ZnAlNO [Pmc2_1]; RPA@r2SCAN; energy of formation: -1.7 eV/atom
Li2B4O7 [I4_1cd]; GGA-PBE; energy of formation: -2.4 eV/atom; vs measured: formation enthalpy -804 kcal/mol (298 K)
NaGeSb [P3m1]; GGA-PBEsol; energy of formation: -0.2 eV/atom
Ga2Al2B3Sb7 [R3m]; LDA (remark: doubtful: it includes the strain energy of another functional's geometry); energy of formation: 0.2 eV/atom
Mn2Co2Pt2AlGa [Pmn2_1], 2/2 superlattice; PET-OMat-S (machine-learned potential); energy of formation: -0.5 eV/atom
La2NiPd3Ga4 intermetallic [P-4m2]; r²SCAN; energy of formation: -0.8 eV/atom
barium zinc hafnium oxide (BaZn2Hf2O7) [I4/mmm]; r²SCAN; energy of formation: -2.9 eV/atom
Be2B6O11 [P-1]; r²SCAN; energy of formation: -2.6 eV/atom
NbAu5 intermetallic [Cmmm]; HSE06; energy of formation: 0.1 eV/atom
sodium lithium uranium bromide (Na2LiUBr6) [P2_1/c]; r2SCAN+U; energy of formation: -1.8 eV/atom
lanthanum bismuth telluride (La2BiTe) [R-3m]; HSE06 (remark: doubtful: it includes the strain energy of another functional's geometry); energy of formation: -1.6 eV/atom
CrCu3 intermetallic [Pm-3m]; WC (remark: not the ground state); energy of formation: 0.3 eV/atom
HfTiPd [P4/mmm]; r²SCAN; energy of formation: -0.5 eV/atom
MoPd intermetallic [Pmma]; LDA; energy of formation: -0.1 eV/atom
ruthenium vanadium oxide (RuV2O5) [P-1]; r2SCAN+U; energy of formation: -2.1 eV/atom
BaSiN2 [I-42d]; RPA@r2SCAN; energy of formation: -1.2 eV/atom
scandium indium selenide (ScInSe2) [R-3m]; PET-OMAD-S (machine-learned potential); energy of formation: -1.2 eV/atom
thallium cadmium oxide (Tl2Cd2O3) [P2_1/c]; HSE06; energy of formation: -0.6 eV/atom
YTi4Rh5 intermetallic [P4/mmm]; r²SCAN; energy of formation: -0.8 eV/atom
Ag4In intermetallic [R-3m]; GGA-PBEsol; energy of formation: 0.0 eV/atom
barium lanthanum yttrium oxide (BaLaY4O8) [Pmn2_1]; r²SCAN; energy of formation: -3.6 eV/atom
Mg6ZnIn2 intermetallic [P4_2/mnm]; r²SCAN; energy of formation: -0.1 eV/atom
Li3Cu4NiO8 [C2/m]; r2SCAN+U; energy of formation: -1.2 eV/atom
K2MoCl2F4 [C2/m]; r2SCAN+U; energy of formation: -2.5 eV/atom